Formula	Space group	Method	Result
MgAgZn4Al6	C2/m	HSE06	unit cell volume 398.3 Å³; number of formula units Z 2
BeZnSeTe	R3m	PBEsol	unit-cell volume (hexagonal axes, 12 atoms) 265.8 Å³
MgNbRuAl	F-43m	PBEsol	unit cell volume 244.6 Å³; number of formula units Z 4
sinoite (Si2N2O)	-	MACE-MPA-0+D3(BJ) (machine-learned potential)	unit-cell volume 237.9 Å³; number of formula units Z 4; volume per atom 11.90 Å³